Computed values

MoSi2-type Ti₂Pd (space group I4/mmm), Bi_Pd, 1/9 substitution; HSE06; density of states within about 0.4 eV of the Fermi energy 0.495 states/eV per atom
C14 TiCr₂, biaxially strained by -0.75% in the (101̄0) plane; r2SCAN-L; density of states within about 0.4 eV of the Fermi energy 0.758 states/eV per atom
TiNbWAl₉ (space group Cm), neutral V_Al (next to 8 Al, 3 Nb and 1 Ti), simulation box of 36 atoms; HSE03+SOC; density of states within about 0.4 eV of the Fermi energy 0.282 states/eV per atom
YbCu₂ (space group P6₃/mmc); revTPSS (remark: doubtful: the average over energy may be far from the value at the Fermi level itself, and can even change the other way); density of states within about 0.4 eV of the Fermi energy 0.494 states/eV per atom
Y₃InS (space group Cmcm), Se_S, 1/6 substitution; PBEsol; density of states within about 0.4 eV of the Fermi energy 0.751 states/eV per atom
TaNbMoP₃ (space group P3m1); LDA; density of states within about 0.4 eV of the Fermi energy 0.367 states/eV per atom
BaSr₁₅ (space group P4/mmm), neutral V_Sr (site 5 of 7), simulation box of 32 atoms; r2SCAN; density of states within about 0.4 eV of the Fermi energy 1.290 states/eV per atom
In7N3P3As (space group Cm), Si substituting for In (site 1 of 7), 7.14% Si; LDA; density of states within about 0.4 eV of the Fermi energy 0.117 states/eV per atom
CuRu2PtZn (space group C2/c); r2SCAN; density of states within about 0.4 eV of the Fermi energy 1.029 states/eV per atom; ΔE_mix vs. C2/c Cu₃PtZn and C2/c Ru₃PtZn 118.0 meV/atom
La₄PS₇ (space group P4̄m2); r2SCAN; density of states within about 0.4 eV of the Fermi energy 0.163 states/eV per atom
TaNbAsSb (space group Imm2); optPBE-vdW; density of states within about 0.4 eV of the Fermi energy 0.360 states/eV per atom
Mo₅CrN₆ (space group C2/m); LDA; density of states within about 0.4 eV of the Fermi energy 0.590 states/eV per atom; spin polarization near the Fermi level 13.43 %; largest local spin magnetic moment μ_spin 2.481 μB